Computed values

## arsenopyrite-type rhodium diantimonide, point defect Ge(Sb), site 4e at 0.16 0.14 0.83
r2SCAN with HSE06 band edges results
(0/-) CTL above the VBM: 0.00 eV
(0/-) CTL below the CBM: 0.11 eV

## CaTa2O(P4O13)(P2O7) in C2/m, O vacancy, site 4i at 0.28 0 0.46
r2SCAN with HSE06 band edges results
remark: further charges may be stable
(2+/+) CTL above the VBM: 3.59 eV
(2+/+) CTL below the CBM: 1.23 eV

## orthorhombic indium vanadate, point defect Si(V)
r2SCAN with HSE06 band edges results
remark: further charges may be stable
(0/-) CTL above the VBM: 1.86 eV
(0/-) CTL below the CBM: 2.84 eV

## Bi3In5S12 in No. 12, point defect Pb(Bi), site 4i at 0.45 0 0.29
DFT-HSE06 results
(+/-) CTL above the VBM: 0.22 eV
(+/-) CTL below the CBM: 1.87 eV

## beta-magnesium molybdate in No. 12, point defect Mo(Mg), site 4i at 0.2 0 0.36
r2SCAN with HSE06 band edges results
(3+/2+) CTL above the VBM: 1.24 eV
(3+/2+) CTL below the CBM: 3.95 eV
(2+/+) CTL above the VBM: 2.23 eV
(2+/+) CTL below the CBM: 2.97 eV

## AgCuGeSe3 in No. 9, point defect N(Se), site 4a at 0.37 0.07 0.63
r2SCAN with HSE06 band edges results
(0/-) CTL above the VBM: 0.16 eV
(0/-) CTL below the CBM: 0.29 eV

## Ba2MgAs2 in No. 36, point defect Pr(Ba), site 4a at 0 0.04 0
r2SCAN+rVV10 with HSE06 band edges results
remark: 4f levels left out
(+/0) CTL above the VBM: 1.44 eV
(+/0) CTL below the CBM: 0.02 eV

## Rb2Mg5As4 in No. 63, point defect C(As), site 8g at 0.16 0.75 0.25
r2SCAN+rVV10 with HSE06 band edges results
remark: further charges may be stable
(0/-) CTL above the VBM: 0.69 eV
(0/-) CTL below the CBM: 1.41 eV

## γ-Ba4Ta2O9 in No. 176, point defect Mo(Ta)
r2SCAN with HSE06 band edges results
(2-/3-) CTL above the VBM: 5.56 eV
(2-/3-) CTL below the CBM: 0.03 eV

## chalcopyrite copper aluminum ditelluride, point defect Si(Al)
DFT-HSE06 results
(+/0) CTL above the VBM: 1.24 eV
(+/0) CTL below the CBM: 1.02 eV
(0/-) CTL above the VBM: 1.30 eV
(0/-) CTL below the CBM: 0.97 eV

## β-gallium oxide in No. 12, (Al(Ga)–S(O)) defect complex
DFT-r2SCAN results
remark: the host may rearrange around Al_Ga–S_O(+4)
(4+/2+) CTL above the VBM: 0.28 eV

## C4H4BrN2NaO3 in No. 15, point defect v(C), site 8f at 0.21 0.05 0.67
DD-RSH-CAM results
(2+/+) CTL above the VBM: 0.86 eV
(2+/+) CTL below the CBM: 5.91 eV
(+/0) CTL above the VBM: 1.45 eV
(+/0) CTL below the CBM: 5.32 eV
(0/-) CTL above the VBM: 6.23 eV
(0/-) CTL below the CBM: 0.55 eV

## diamond cubic silicon, point defect As(i)
r2SCAN with HSE06 band edges results
(+/0) CTL above the VBM: 0.47 eV
(+/0) CTL below the CBM: 0.67 eV
(0/-) CTL above the VBM: 0.89 eV
(0/-) CTL below the CBM: 0.26 eV

## Ba4B2ON4 in No. 64, point defect N(O)
DFT-HSE06 results
(+/0) CTL above the VBM: 0.58 eV
(+/0) CTL below the CBM: 3.42 eV
(0/-) CTL above the VBM: 1.78 eV
(0/-) CTL below the CBM: 2.22 eV

## 2H-molybdenum disulfide, point defect F(i)
r2SCAN+rVV10 with HSE06 band edges results
remark: further charges may be stable
(+/-) CTL above the VBM: 0.17 eV
(+/-) CTL below the CBM: 1.31 eV

## olivine magnesium orthosilicate, point defect v(Mg), site 4a at 0 0 0
DFT-HSE06 results
(-/2-) CTL above the VBM: 1.81 eV
(-/2-) CTL below the CBM: 4.88 eV

## cubic Y2O3 in Ia-3, Al on Y's site next to Si on Y's site
PBE0 results
remark: the host may rearrange around Al_Y–Si_Y(+3)
(3+/2+) CTL above the VBM: 0.92 eV

## chalcostibite copper antimony disulfide in No. 62, point defect v(S), site 4c at 0.12 0.25 0.32
DFT-HSE06 results
remark: further charges may be stable
(2+/0) CTL above the VBM: 0.51 eV
(2+/0) CTL below the CBM: 1.11 eV

## CaBi2O4 in C2/m, interstitial O
DFT-HSE06 results
(2+/0) CTL above the VBM: 0.93 eV
(2+/0) CTL below the CBM: 1.98 eV
(0/-) CTL above the VBM: 1.28 eV
(0/-) CTL below the CBM: 1.63 eV
(-/2-) CTL above the VBM: 1.47 eV
(-/2-) CTL below the CBM: 1.44 eV

## BaAg2GeSe4 in No. 23, point defect Cr(Ge)
DFT-HSE06 results
remark: further charges may be stable
(-/2-) CTL above the VBM: 0.64 eV
(-/2-) CTL below the CBM: 0.28 eV

## Ag2Zr(SeO3)2F2 in No. 64, point defect Zr(Ag), site 8d at 0.22 0 0
DD-RSH-CAM results
remark: further charges may be stable
(3+/+) CTL above the VBM: 2.78 eV
(3+/+) CTL below the CBM: 2.76 eV

## β-germanium diselenide, point defect Br(Se), site 4e at 0.23 0.12 0.9
r2SCAN+rVV10 with HSE06 band edges results
(+/0) CTL above the VBM: 1.29 eV
(+/0) CTL below the CBM: 1.15 eV
(0/-) CTL above the VBM: 1.38 eV
(0/-) CTL below the CBM: 1.06 eV

## cubic scandium oxide, (Al(Sc)–Mg(Sc)) defect complex
PBE0 results
remark: the host may rearrange around Al_Sc–Mg_Sc(+1)
(+/0) CTL above the VBM: 0.99 eV

## alpha-quartz SiO2 in P3221, Hf on Si's site next to interstitial Cu
PBE0 results
(2+/+) CTL above the VBM: 1.81 eV

## wurtzite gallium nitride, (P(N)–N(i)) defect complex
DFT-HSE06 results
remark: P_N–N_i(+3) has rearranged away from the named sites
(3+/+) CTL above the VBM: 1.59 eV
(3+/+) CTL below the CBM: 1.61 eV

## β-GeS2 in P21/c, S vacancy, site 4e at 0.33 0.03 0.8
r2SCAN+rVV10 with HSE06 band edges results
(2+/0) CTL above the VBM: 0.62 eV
(2+/0) CTL below the CBM: 2.85 eV
(0/-) CTL above the VBM: 2.65 eV
(0/-) CTL below the CBM: 0.82 eV
(-/2-) CTL above the VBM: 2.91 eV
(-/2-) CTL below the CBM: 0.56 eV

## quartz-type germanium dioxide, point defect Ge(i)
DFT-HSE06 results
remark: further charges may be stable
(4+/2+) CTL above the VBM: 1.40 eV
(4+/2+) CTL below the CBM: 4.19 eV
(2+/0) CTL above the VBM: 3.87 eV
(2+/0) CTL below the CBM: 1.72 eV

## CaTiTeO6 in No. 149, point defect Sb(Te)
DFT-HSE06 results
remark: further charges may be stable
(+/0) CTL above the VBM: 0.50 eV
(+/0) CTL below the CBM: 3.79 eV
(0/-) CTL above the VBM: 1.02 eV
(0/-) CTL below the CBM: 3.28 eV

## Sr(SCN)2 (strontium thiocyanate) in No. 15, point defect v(N)
r2SCAN with HSE06 band edges results
remark: further charges may be stable
(+/0) CTL above the VBM: 2.14 eV
(+/0) CTL below the CBM: 2.87 eV
(0/2-) CTL above the VBM: 3.50 eV
(0/2-) CTL below the CBM: 1.51 eV
(2-/3-) CTL above the VBM: 4.71 eV
(2-/3-) CTL below the CBM: 0.29 eV

## Hf2Pd2AlSb in No. 122, point defect C(Sb)
DFT-HSE06 results
(0/-) CTL above the VBM: 0.05 eV
(0/-) CTL below the CBM: 0.64 eV

## chalcopyrite copper aluminum disulfide, point defect Mn(Cu)
DD-RSH-CAM results
(+/0) CTL above the VBM: 3.75 eV
(+/0) CTL below the CBM: 0.20 eV

## chalcopyrite copper aluminum diselenide, point defect F(Se)
r2SCAN with HSE06 band edges results
(+/-) CTL above the VBM: 1.63 eV
(+/-) CTL below the CBM: 0.65 eV